{"compound": "SbSe2", "space_group": "C2/m, No. 12", "system": "electron carriers", "method": "HSE06 + spin-orbit coupling", "thermoelectric power (TEP) at 900 K with doping of 1e+18 per cubic centimetre [μV K⁻¹]": -577, "thermoelectric power (TEP) at 900 K with doping of 1e+19 per cubic centimetre [μV K⁻¹]": -401, "thermoelectric power (TEP) at 900 K with doping of 1e+20 per cubic centimetre [μV K⁻¹]": -224, "thermoelectric power (TEP) at 900 K with doping of 1e+21 per cubic centimetre [μV K⁻¹]": -89}
{"compound": "HfGe2O6", "space_group": "C2/c, No. 15", "system": "hole carriers", "method": "r2SCAN + spin-orbit coupling", "thermoelectric power (TEP) at 900 K with doping of 1e+18 per cubic centimetre [μV K⁻¹]": 824, "thermoelectric power (TEP) at 900 K with doping of 1e+19 per cubic centimetre [μV K⁻¹]": 626, "thermoelectric power (TEP) at 900 K with doping of 1e+20 per cubic centimetre [μV K⁻¹]": 428, "thermoelectric power (TEP) at 900 K with doping of 1e+21 per cubic centimetre [μV K⁻¹]": 234}
{"compound": "Ca2Bi", "space_group": "I4/mmm", "system": "electrons", "method": "r2SCAN + spin-orbit coupling", "remark": "The undoped crystal's own electrons and holes change the coefficient by 10 μV/K or more up to 10¹⁹ per cm³ at 300 K, up to 10²⁰ at 600 K and up to 10²⁰ at 900 K, and the second set's often at heavier doping and lower temperature too. Those values hang on the gap, and on giving electrons and holes the same relaxation time. r2SCAN usually makes a gap too narrow. HSE06 gives these bands a gap of 0.44 eV", "thermoelectric power (TEP) at 900 K with doping of 1e+18 per cubic centimetre [μV K⁻¹]": -102, "thermoelectric power (TEP) at 900 K with doping of 1e+19 per cubic centimetre [μV K⁻¹]": -104, "thermoelectric power (TEP) at 900 K with doping of 1e+20 per cubic centimetre [μV K⁻¹]": -120, "thermoelectric power (TEP) at 900 K with doping of 1e+21 per cubic centimetre [μV K⁻¹]": -79}
{"compound": "ordered Sc0.125Ga0.875N", "space_group": "Cm, No. 8", "system": "hole carriers", "method": "HSE06 + spin-orbit coupling", "thermoelectric power (TEP) at 900 K with doping of 1e+18 per cubic centimetre [μV K⁻¹]": 796, "thermoelectric power (TEP) at 900 K with doping of 1e+19 per cubic centimetre [μV K⁻¹]": 598, "thermoelectric power (TEP) at 900 K with doping of 1e+20 per cubic centimetre [μV K⁻¹]": 401, "thermoelectric power (TEP) at 900 K with doping of 1e+21 per cubic centimetre [μV K⁻¹]": 209}
{"compound": "MgCdGe2As4", "space_group": "I-4", "system": "electrons", "method": "r2SCAN + spin-orbit coupling", "thermoelectric power (TEP) at 900 K with doping of 1e+18 per cubic centimetre [μV K⁻¹]": -342, "thermoelectric power (TEP) at 900 K with doping of 1e+19 per cubic centimetre [μV K⁻¹]": -193, "thermoelectric power (TEP) at 900 K with doping of 1e+20 per cubic centimetre [μV K⁻¹]": -158}
{"compound": "M-Nb2O5", "system": "hole carriers", "method": "HSE06 + spin-orbit coupling", "remark": "The holes are so heavy that they may hop rather than move in bands, which the calculation assumes", "thermoelectric power (TEP) at 900 K with doping of 1e+18 per cubic centimetre [μV K⁻¹]": 826, "thermoelectric power (TEP) at 900 K with doping of 1e+19 per cubic centimetre [μV K⁻¹]": 628, "thermoelectric power (TEP) at 900 K with doping of 1e+20 per cubic centimetre [μV K⁻¹]": 429, "thermoelectric power (TEP) at 900 K with doping of 1e+21 per cubic centimetre [μV K⁻¹]": 227}
{"compound": "paracelsian (Al2BaSi2O8)", "system": "hole carriers", "method": "r2SCAN + spin-orbit coupling", "remark": "The holes are so heavy that they may hop rather than move in bands, which the calculation assumes", "thermoelectric power (TEP) at 900 K with doping of 1e+18 per cubic centimetre [μV K⁻¹]": 859, "thermoelectric power (TEP) at 900 K with doping of 1e+19 per cubic centimetre [μV K⁻¹]": 661, "thermoelectric power (TEP) at 900 K with doping of 1e+20 per cubic centimetre [μV K⁻¹]": 463, "thermoelectric power (TEP) at 900 K with doping of 1e+21 per cubic centimetre [μV K⁻¹]": 263}
{"compound": "CaIrO3-type MgSiO3", "system": "electron carriers", "method": "HSE06 + spin-orbit coupling", "thermoelectric power (TEP) at 900 K with doping of 1e+18 per cubic centimetre [μV K⁻¹]": -517, "thermoelectric power (TEP) at 900 K with doping of 1e+19 per cubic centimetre [μV K⁻¹]": -321, "thermoelectric power (TEP) at 900 K with doping of 1e+20 per cubic centimetre [μV K⁻¹]": -142}
{"compound": "ZrNa2Se3", "space_group": "C2/m, No. 12", "system": "electron carriers", "method": "r2SCAN + spin-orbit coupling", "thermoelectric power (TEP) at 900 K with doping of 1e+18 per cubic centimetre [μV K⁻¹]": -750, "thermoelectric power (TEP) at 900 K with doping of 1e+19 per cubic centimetre [μV K⁻¹]": -552, "thermoelectric power (TEP) at 900 K with doping of 1e+20 per cubic centimetre [μV K⁻¹]": -356, "thermoelectric power (TEP) at 900 K with doping of 1e+21 per cubic centimetre [μV K⁻¹]": -171}
{"compound": "rucklidgeite (Bi2PbTe4)", "space_group": "R-3m, No. 166", "system": "hole carriers", "method": "r2SCAN + spin-orbit coupling", "remark": "The undoped crystal's own electrons and holes change the coefficient by 10 μV/K or more up to 10¹⁹ per cm³ at 300 K, up to 10²⁰ at 600 K and up to 10²⁰ at 900 K, and the second set's often at heavier doping and lower temperature too. Those values hang on the gap, and on giving electrons and holes the same relaxation time. r2SCAN usually makes a gap too narrow. HSE06 gives these bands a gap of 0.11 eV", "thermoelectric power (TEP) at 900 K with doping of 1e+18 per cubic centimetre [μV K⁻¹]": 46, "thermoelectric power (TEP) at 900 K with doping of 1e+19 per cubic centimetre [μV K⁻¹]": 71, "thermoelectric power (TEP) at 900 K with doping of 1e+20 per cubic centimetre [μV K⁻¹]": 186}
{"compound": "PbIn4Sr3", "space_group": "Cmcm, No. 63", "system": "hole carriers", "method": "HSE06 + spin-orbit coupling", "thermoelectric power (TEP) at 900 K with doping of 1e+18 per cubic centimetre [μV K⁻¹]": 4, "thermoelectric power (TEP) at 900 K with doping of 1e+19 per cubic centimetre [μV K⁻¹]": 4, "thermoelectric power (TEP) at 900 K with doping of 1e+20 per cubic centimetre [μV K⁻¹]": 7, "thermoelectric power (TEP) at 900 K with doping of 1e+21 per cubic centimetre [μV K⁻¹]": 22}
{"compound": "AgLa3SiS7", "space_group": "P6_3, No. 173", "system": "electron carriers", "method": "HSE06 + spin-orbit coupling", "thermoelectric power (TEP) at 900 K with doping of 1e+18 per cubic centimetre [μV K⁻¹]": -645, "thermoelectric power (TEP) at 900 K with doping of 1e+19 per cubic centimetre [μV K⁻¹]": -447, "thermoelectric power (TEP) at 900 K with doping of 1e+20 per cubic centimetre [μV K⁻¹]": -248, "thermoelectric power (TEP) at 900 K with doping of 1e+21 per cubic centimetre [μV K⁻¹]": -50}